First-principles data

Gd5Sb3 (P63/mcm) by r²SCAN+rVV10 → volume of the conventional unit cell 452.5 Å³, number of atoms in the cell 16, volume per atom 28.28 Å³
Y-Pt-Zn compound Y3PtZn2 (P4/mmm) by MACE-MPA-0 (machine-learned potential) → volume of the conventional unit cell (Z = 1) 133.9 Å³, volume per atom 22.32 Å³
ZnCl2 (zinc chloride) (P4_2/nmc) by LDA → volume of the conventional unit cell (Z = 2) 130.1 Å³
Tb2AuGe6 (terbium gold germanide) (Amm2) by PBEsol → volume of the conventional unit cell (Z = 2) 359.5 Å³, volume per atom 19.97 Å³
PbSb2O6 (P-31m) by PBEsol → volume of the conventional unit cell (9 atoms) 132.2 Å³
CuSn2 (Fm-3m) by PBEsol → volume of the conventional unit cell 260.5 Å³, number of atoms in the cell 12, volume per atom 21.71 Å³
InSnSb (P3m1) by SevenNet-0 (machine-learned potential) → volume of the conventional unit cell 91.32 Å³, number of atoms in the cell 3
SnPb3Ge4 (P3m1) by HSE06 → volume of the conventional unit cell (Z = 1) 246.9 Å³, volume per atom 30.86 Å³
BeSnP2 (beryllium tin phosphide) (P-3m1) by r²SCAN+rVV10 → volume of the conventional unit cell (8 atoms) 164.0 Å³, volume per atom 20.50 Å³
K2CoBr2Cl4 (C2/m) by r²SCAN+U+rVV10 → volume of the conventional unit cell (Z = 2) 455.2 Å³
Hf3TiC2O2 (P-3m1) by r²SCAN → volume of the conventional unit cell 188.2 Å³, number of atoms in the cell 16
NaTl2TaS4 (sodium thallium tantalum sulfide) (Pmn2_1) by r²SCAN+rVV10 → volume of the conventional unit cell 469.0 Å³, number of atoms in the cell 16, volume per atom 29.31 Å³
Y2Sc2AlPN4 (Imm2) by PBEsol → volume of the conventional unit cell (Z = 2) 284.8 Å³
WHfSe2Te2 (P-6m2) by rev-vdW-DF2 (remark: doubtful) → volume of the conventional unit cell (6 atoms) 143.9 Å³, volume per atom 23.98 Å³
Pt5SiSb (P4/mmm) by r²SCAN → volume of the conventional unit cell 112.9 Å³, number of formula units Z 1, volume per atom 16.13 Å³
KNbS2 (potassium niobium sulfide) (P6_3/mmc) by LDA → volume of the conventional unit cell 150.9 Å³, number of formula units Z 2, volume per atom 18.86 Å³
Mg-Ag-In compound MgAg3In3 (Ia-3d) by r²SCAN → volume of the conventional unit cell 2371 Å³, number of formula units Z 16
Mg-V-Co compound MgVCo2 (P4/mmm) by r²SCAN → volume of the conventional unit cell 51.70 Å³, number of formula units Z 1
Zr4Si2CN (P-3m1) by r²SCAN-L → volume of the conventional unit cell 126.9 Å³, number of formula units Z 1, volume per atom 15.86 Å³
Sm-Nb-Ru compound SmNbRu2 (P4/mmm) by r²SCAN → volume of the conventional unit cell (4 atoms) 72.48 Å³
ZnGa2S2Se2 (C2) by SevenNet-l3i5 (machine-learned potential) → volume of the conventional unit cell 327.1 Å³, number of atoms in the cell 14
MnFeZnAl3 (I4/mmm) by PET-OMat-S (machine-learned potential) (remark: doubtful: it relaxed to a cell whose proportions differ from the given one's by over 8%) → volume of the conventional unit cell 317.5 Å³, number of atoms in the cell 24
Ca3CdO4 (calcium cadmium oxide) (I4/mmm) by r²SCAN → volume of the conventional unit cell (16 atoms) 216.8 Å³, volume per atom 13.55 Å³
Ca11ZrC24 (calcium zirconium carbide) (C2/m) by r²SCANh → volume of the conventional unit cell 2256 Å³, number of formula units Z 4
SrNiBr6 (strontium nickel bromide) (R-3m) by vdW-DF2 → volume of the conventional unit cell (hexagonal axes, 24 atoms) 787.2 Å³
PtAu (P4/mmm) by optB88-vdW → volume of the conventional unit cell (2 atoms) 33.70 Å³
KBC (P-6m2) by PBEsol → volume of the conventional unit cell (3 atoms) 33.85 Å³, volume per atom 11.28 Å³
HfMo2 (Fd-3m) by PBEsol → volume of the conventional unit cell (24 atoms) 419.5 Å³
ZrWO5 (zirconium tungsten oxide) (Amm2) by SevenNet-0 (machine-learned potential) → volume of the conventional unit cell (Z = 2) 209.2 Å³
Fe3Co2Pt (Cmmm) by PET-OMat-S (machine-learned potential) → volume of the conventional unit cell (12 atoms) 149.3 Å³
Ni5Al3Si7 (Cmmm) by r²SCAN → volume of the conventional unit cell (Z = 4) 796.2 Å³, volume per atom 13.27 Å³
CdZn3S4 (cadmium zinc sulfide) (I-42m) by PBEsol → volume of the conventional unit cell 327.1 Å³, number of formula units Z 2